We ran DFT-r2SCAN on Pb2TeO5 in C2/c and found that its unit cell volume is 474.9 Å³ and its number of atoms in the cell is 32. We ran DFT-r2SCAN on tetragonal Mo2RuAg in P4mm, no. 99 and found that its unit cell volume is 62.91 Å³ and its number of atoms in the cell is 4. We ran DFT-PBEsol on cubic ThAs in Pm-3m, no. 221 and found that its unit cell volume is 46.89 Å³, its number of atoms in the cell is 2 and its volume per atom is 23.45 Å³. We ran DFT-r2SCAN on monoclinic Hf7ZrAl4 in Cm, no. 8 and found that its unit cell volume is 487.9 Å³ and its number of formula units Z is 2. We ran DFT-r2SCAN on chalcopyrite AgAlS2 in I-42d and found that its cell volume V (16 atoms) is 338.6 Å³. When tetragonal Y2O2Te in I4/mmm, no. 139 is calculated with DFT-HSE06, the volume of the unit cell is 190.7 Å³, the number of formula units Z is 2 and the volume per atom is 19.07 Å³. When monoclinic CsRbLi2TiSe4 in P2, no. 3 is calculated with DFT-HSE06, the volume of the conventional unit cell (Z = 1) is 271.9 Å³. We ran r2SCAN+U on monoclinic CeAm2TaO6 in P2_1/c, no. 14 and found that its unit-cell volume (20 atoms) is 294.8 Å³ and its volume per atom is 14.74 Å³. We ran DFT-PBEsol on orthorhombic Ti4ZnCoN2 in Amm2, no. 38 and found that its unit cell volume is 187.6 Å³ and its number of atoms in the cell is 16. When Pb in Pm-3n is calculated with DFT-r2SCAN, the cell volume V (8 atoms) is 255.3 Å³. We ran AM05 on Ba3InS4Cl in I4/mcm and found that its unit cell volume is 995.8 Å³ and its number of atoms in the cell is 36. When In2Al4P5As in P3m1 is calculated with SevenNet-0 (machine-learned potential), the volume of the conventional unit cell is 276.1 Å³ and the number of formula units Z is 1.